Compound  Symmetry  Method  Result
LaZnSbS  P4/nmm  r²SCAN+rVV10  cell volume V 199.9 Å³; number of atoms in the cell 8
LaSn2Pb  P4/mmm  rev-vdW-DF2  unit-cell volume 119.3 Å³; number of atoms in the cell 4
manganous fluoride  Pnma  r²SCAN+U  unit cell volume 141.8 Å³; number of formula units Z 4
CrB-type NbB  Cmcm  HSE06  unit cell volume (Z = 4) 90.11 Å³; volume per atom 11.26 Å³
TaMo2W4Al  P4/mmm  MACE-MPA-0 (machine-learned potential)  cell volume 128.1 Å³; number of atoms in the cell 8; volume per atom 16.01 Å³
Zn2SeTe  I-42d  LDA  volume of the conventional unit cell 391.2 Å³; number of formula units Z 4
Mg3MnNi5  P-3m1  r2SCAN  unit cell volume (18 atoms) 240.5 Å³
Zr4O5N2  I4cm  r2SCAN  conventional cell volume (88 atoms) 1052 Å³
BaMg16Zn15Te32  C2  HSEsol  volume of the unit cell (Z = 2) 3977 Å³; volume per atom 31.07 Å³
SrZn2GaAl  Imm2  r2SCAN  unit-cell volume 202.5 Å³; number of formula units Z 2
TiPd3Si8  Pm-3m  r2SCAN  volume of the conventional unit cell 197.4 Å³; number of atoms in the cell 12; volume per atom 16.45 Å³
Pb2SnS3  Pmmn  PET-OMAD-S (machine-learned potential)  cell volume (12 atoms) 301.5 Å³; volume per atom 25.12 Å³
PtAu  R-3m  r2SCAN  unit-cell volume (hexagonal axes) 97.78 Å³; number of atoms in the cell 6; volume per atom 16.30 Å³
ThUN2  R-3m  r2SCAN  conventional cell volume (hexagonal axes, 12 atoms) 191.2 Å³; volume per atom 15.93 Å³
chalcopyrite zinc germanium diarsenide  I-42d  SCAN  cell volume (16 atoms) 358.2 Å³
Sc3YSe3S3  R3  MACE-MPA-0 (machine-learned potential)  conventional cell volume (hexagonal axes) 716.1 Å³; number of atoms in the cell 30
Zn2LaSi2  P4/mmm  SCAN+rVV10  unit-cell volume (5 atoms) 91.57 Å³
LaSeO3Cl  P21/m  LDA  unit cell volume 266.7 Å³; number of formula units Z 2
MoP2  P63/mmc  r²SCAN+rVV10  unit cell volume 97.98 Å³; number of atoms in the cell 6
InScAlN3  Cm  PBE  unit cell volume 326.2 Å³; number of atoms in the cell 24; volume per atom 13.59 Å³
VWSi4  Cmmm  PET-OMAD-S (machine-learned potential)  conventional cell volume 155.8 Å³; number of formula units Z 2; volume per atom 12.98 Å³
VIrRh  P63/mmc  PBEsol  volume of the conventional unit cell 80.90 Å³; number of atoms in the cell 6
B2PAs  I-42d  PBEsol  conventional cell volume (Z = 4) 200.7 Å³
yttrium(III) oxide  P21/m  r2SCAN  unit-cell volume 274.1 Å³; number of formula units Z 4
Sn2Ge3  R3m  r2SCAN  cell volume (hexagonal axes) 828.6 Å³; number of formula units Z 6; volume per atom 27.62 Å³
RuGe63  P-43m  r2SCAN  unit cell volume (Z = 1) 1457 Å³
Zn13TiO14  P1  r2SCAN  unit cell volume (28 atoms) 336.3 Å³
InAlPSb  P3m1  PET-OMat-S (machine-learned potential)  unit cell volume 112.9 Å³; number of formula units Z 1; volume per atom 28.23 Å³
YSc2Al2GaN6  C2  r2SCAN  unit cell volume (Z = 2) 256.7 Å³
AlPd6Te  P4/mmm  r²SCAN+SOC  unit cell volume (Z = 1) 124.9 Å³; volume per atom 15.61 Å³
Sr2ScAgF8  I4/mmm  PBEsol  conventional cell volume (Z = 2) 341.2 Å³
HgSnS  P21/m  HSE06  unit cell volume (6 atoms) 182.9 Å³